Calculated properties

CaSrO2 [P4/mmm], (110) face, 7.4 Å film by HSE06 => surface electron affinity 0.9 eV
Si2BP [I-42d], (101) face, P-terminated, with Si beneath, from the bulk band edges by HSE06 => surface electron affinity 4.8 eV
Mg4P6ON12 [I-43m], (110) face, terminated by half a layer of P, with 2 N beneath, from the bulk band edges by HSE06 => surface electron affinity 2.1 eV
CuLaO3 [R-3c], (10-14) face, O-terminated, with LaCuO beneath, from the bulk band edges by r²SCAN => surface electron affinity 5.7 eV
chalcopyrite SnMgAs2, (110) face, SnMgAs2-terminated, with SnMgAs2 beneath, from the bulk band edges by HSE06 => surface electron affinity 4.2 eV
Ga2TeSe [C2/m], two-dimensional structure, 3 layers by r2SCAN+D3(BJ) => surface electron affinity 4.0 eV
AlCuSeS [I2_12_12_1], (101) face, S-terminated, with Al beneath, from the bulk band edges by HSE06 => surface electron affinity 3.8 eV
GaAuO2 [R-3m], (11-20) face, GaAuO2-terminated, with GaAuO2 beneath, from the bulk band edges by HSE06 => surface electron affinity 4.1 eV
beta-calcium metaphosphate, (001) face, O-terminated, with PO2 and O beneath, from the bulk band edges by HSE06 => surface electron affinity 3.1 eV
V2MnAg2BaO8 [P-3], (10-10) face, terminated by AgO (out of AgVO2), with VO (out of AgVO2) and O beneath, from the bulk band edges by HSE06 => surface electron affinity 2.9 eV
AlIn3Sb4 [I-42m], (101) face, terminated by half a layer of Sb, with In beneath, from the bulk band edges by HSE06 => surface electron affinity 3.7 eV
GaCuTeSe [I2_12_12_1], (101) face, Te-terminated, with Ga beneath, from the bulk band edges by HSE06 => surface electron affinity 4.0 eV
Cd2MgO3 [Cmc2_1], (100) face, 15.8 Å film by sX-LDA => surface electron affinity 4.6 eV
CuLaCaSe2S [Cmcm], (010) face, Ca-terminated, with 2 Se beneath, from the bulk band edges by r²SCAN => surface electron affinity 2.6 eV
GaIn5P6 [C2], (100) face, 6.2 Å film by PBEsol => surface electron affinity 4.5 eV
IrMn2Ba3O9 [R-3m], (10-14) face, terminated by 2 O, with Ba beneath, from the bulk band edges by r²SCAN => surface electron affinity 4.1 eV
calciborite (calcium metaborate) [Pccn], (100) face, terminated by CaO (out of CaO3), with B, 2 O (out of CaO3), B2O2 and CaO3 beneath, from the bulk band edges by HSE06 (remark: The electron affinity lies outside the usual range, so it may be wrong) => surface electron affinity -3.6 eV
GeV2O4F2 [Pnma], (010) face, F-terminated, with VO beneath, from the bulk band edges by r2SCAN+U => surface electron affinity 5.5 eV
MgBF5 [C2/c], (100) face, F-terminated, with MgBF3 beneath, from the bulk band edges by HSE06 => surface electron affinity 1.1 eV
gamma-cobalt metavanadate [P-1], (010) face, terminated by 3 O, with V beneath, from the bulk band edges by HSE06 => surface electron affinity 5.3 eV
CaV2O4 [C2221], (001) surface, ending in O over V, from the bulk band edges by HSE06 => surface electron affinity 2.3 eV
PbFrCO3F [P-6m2], (11-20) face, 8.1 Å film by r²SCAN => surface electron affinity 1.8 eV
MgCdTe2 [Pmc21], (110) surface, ending in MgCdTe2 over MgCdTe2, from the bulk band edges by r2SCAN+rVV10 => surface electron affinity 3.8 eV
bismuth tungstate [C2/m], (20-1) face, terminated by 2 O, with O beneath, from the bulk band edges by r²SCAN => surface electron affinity 4.4 eV
Sr2CoSi2O7 [P-421m], (110) surface, ending in SiO over 2 O, from the bulk band edges by HSE06 => surface electron affinity 1.5 eV
Zn2Be2MgS5 [R3m], (11-20) face, 3.7 Å film by N12-SX => surface electron affinity 2.5 eV
boron subarsenide (B6As), (10-11) face, As-terminated, with B beneath, from the bulk band edges by r²SCAN => surface electron affinity 3.9 eV
ZnErAsO [P4/nmm], (101) face, Er-terminated, with ZnO beneath, from the bulk band edges by HSE06 (remark: 4f levels left out) => surface electron affinity 1.6 eV
antifluorite lithium oxide, (331) face, Li-terminated, with O beneath, from the bulk band edges by r²SCAN => surface electron affinity -0.9 eV